Within r2SCAN with spin–orbit coupling, HgGeTe (P3m1, No. 156) (remark: The undoped crystal's own electrons and holes change the coefficient by 10 μV/K or more up to 10²¹ per cm³ at 300 K, up to 10²¹ at 600 K and up to 10²¹ at 900 K, and the second set's often at heavier doping and lower temperature too. Those values, of which some even have their sign reversed, hang on the overlap, and on giving electrons and holes the same relaxation time. r2SCAN can close a real gap. HSE06 gives these bands no gap) is found to have an undoped conductivity σ divided by scattering time τ at room temperature of 290 ×10¹⁸ per Ω m s, an undoped conductivity σ divided by scattering time τ at 600 K of 290 ×10¹⁸ per Ω m s and an undoped conductivity σ divided by scattering time τ at 900 K of 290 ×10¹⁸ per Ω m s.
C10H10N2NaO4ReS2 (P-1, No. 2) was studied in r2SCAN+rVV10, where its magnitude of the Re quadrupole coupling constant equals 2857 MHz and its highest pure quadrupole resonance frequency of rhenium equals 855 MHz.
Ru2TiGa (P4/mmm, No. 123) was studied in r2SCAN, where its C11 equals 392 GPa, its C12 equals 140 GPa, its C13 equals 157 GPa, its C33 equals 378 GPa, its C44 equals 84.6 GPa and its C66 equals 121 GPa.
Within mBEEF, YZrIr2Al (F222, No. 22) is found to have a density of states N(E) averaged over approximately EF ± 0.4 eV of 0.682 states/eV per atom.
La5RuBi2 (Pnma, No. 62) was studied in r2SCAN+rVV10, where its mean Bader basin volume V_Bader of La equals 27.1 Å3, its mean Bader basin volume V_Bader of Ru equals 32.7 Å3 and its mean Bader basin volume V_Bader of Bi equals 42.7 Å3.
Within r2SCAN, Mg3PtSn (C2/m, No. 12) is found to have a spectral width of the indefinite-permittivity range of 0.00 eV and a mean ε2 over 800–2500 nm (interband only, no Drude term) of 33.
Within r2SCAN+rVV10, InSbTe4 (C2/m, No. 12) is found to have a modulus of elasticity in shear of 13 GPa and an elastic modulus of 36 GPa.
Within GAM, Hg3ZnSeTe3 (Pmm2, No. 25) ((001)-plane biaxial strain: +2.4%, cell clamped out of plane) is found to have a frequency of the lowest Γ-point optical mode (negative values denote imaginary frequencies) of 20.12 cm^-1.
Within r2SCAN+U, Li2Fe2SiO6 (C222) is found to have a hull distance of 96 meV per atom and a mass per unit volume of 2.74 g/cm³.
LaAg2Zn (C2/c, No. 15) was studied in r2SCAN, where its nearest-neighbour Ag–Zn distance equals 2.66 Å and its nearest-neighbour La–Zn distance equals 3.17 Å.
α-PbO2-type GeO2 (Pbcn, No. 60) (at 600 kelvin) was studied in r2SCAN, where its median heat-carrier MFP equals 23 nm, its median phonon group velocity (heat-carrying modes) equals 4.3 km/s and its median relaxation time of heat-carrying phonons equals 5.0 ps.
CaFeScO4 (P21/c) was studied in r2SCAN+U, where its calculated VBM–CBM gap equals 2.56 eV.
Sr3LaBi4Cu2O12 (P1, No. 1) was studied in r2SCAN+rVV10, where its volume dependence of the magnetic moment, ∂ln m/∂ln V equals -0.12 and its bulk modulus B equals 58.5 GPa.
BaDy2O4 (Pnma) was studied in r2SCAN, where its electron Fröhlich coupling constant equals 2.35, its polaron binding energy E_pol (electron) equals 152 meV, its electron polaron effective mass equals 1.1 m_e, its Frohlich coupling strength for holes equals 4.64, its hole polaron binding energy equals 312 meV and its mean longitudinal optical phonon energy equals 63 meV.
P2Te2O7 (C2/m, No. 12) was studied in HSE06, where its atomic volume equals 16.6 Å³/atom.
AuGaSe2 (Cc) was studied in r2SCAN+rVV10, where its atomic volume equals 23.8 Å³/atom.
Within r2SCAN, BeZn4SeTe4 (Imm2) (-1.5% biaxial strain in the (001) plane) is found to have a longest Te bond length in the first coordination shell of 2.630 Å and a lattice strain Δd/d0 of the (001) planes of 1.555 %.
YTlGeCl6 (P312, No. 149) was studied in PBEsol, where its heat of formation equals -1.57 eV atom⁻¹.
TlAgIn2Cl8 (R-3, No. 148) was studied in r2SCAN+rVV10 shifted to the HSE06 gap, where its static refractive index n(0) equals 1.86, its high-frequency relative permittivity equals 3.45, its refractive index at 589 nm equals 1.90, its static electronic birefringence equals 0.013, its double refraction for 589 nm light equals 0.015 and its Vd equals 29.
Within PBEsol+U, MgNiP2O7 (C2) (remark: signs depend on the cell's orientation) is found to have a d14 of -2.4 pC/N, a d16 of -9.3 pC/N, a d21 of 0.7 pC/N, a d22 of -0.9 pC/N, a d23 of 0.8 pC/N and a d25 of -0.8 pC/N.
The Y-Mg pair (Y_Ti–Mg_Ti) in anatase TiO2 was studied in r2SCAN, where its E(-3/-1) - E_VBM equals 0.67 eV.
K2Fe2CrSe4 (C2/m, No. 12) was studied in r2SCAN shifted to the HSE06 gap, where its index of refraction along a at a wavelength of 589 nm equals 2.46, its index of refraction at 589 nm for light polarized perpendicular to the ab-plane equals 2.37 and its refractive index at 589 nm for light polarized along b equals 3.00.
Within HSE06 with spin–orbit coupling, electrons as charge carriers in Cd3Se2S (Cc, No. 9) is found to have a 600 K Seebeck coefficient when doped to 1e+18 carriers per cubic centimeter of -326 μV/K, a 600 K Seebeck coefficient when doped to 1e+19 carriers per cubic centimeter of -148 μV/K and a 600 K Seebeck coefficient when doped to 1e+20 carriers per cubic centimeter of -45 μV/K.
Within r2SCAN, ZrTiZn2 (P4/mmm, No. 123) is found to have a DOS at EF of 0.18 per eV per atom.